Within rVV10, HfSnS4 [Cm] is found to have a volume of the unit cell (Z = 2) of 280.5 Å³ and a volume per atom of 23.38 Å³. Within DFT-r2SCAN, AuAgCs4O [P21/m, No. 11] is found to have a volume of the unit cell of 633.9 Å³ and a number of atoms in the cell of 14. Mn2NbSc [P4/mmm, No. 123] was studied in DFT-r2SCAN, where its volume of the unit cell equals 70.59 Å³ and its number of atoms in the cell equals 4. fluorite-type lanthanum dihydride [Fm-3m, No. 225] was studied in PBE+D3(BJ), where its volume of the unit cell (12 atoms) equals 175.2 Å³. zinc sulfate [I-4, No. 82] was studied in DFT-HSE06, where its volume of the unit cell equals 190.3 Å³ and its number of atoms in the cell equals 12. Within r2SCAN+rVV10, NbHg2Br5 [I4mm, No. 107] is found to have a volume of the unit cell of 513.8 Å³ and a number of formula units Z of 2. Within DFT-r2SCAN, NbTaZr4N6 [R3m, No. 160] is found to have a volume of the unit cell (hexagonal axes) of 415.1 Å³ and a number of formula units Z of 3. AuNa2KSe2 [Pnnm, No. 58] was studied in DFT-HSE06, where its volume of the unit cell equals 331.0 Å³ and its number of formula units Z equals 2.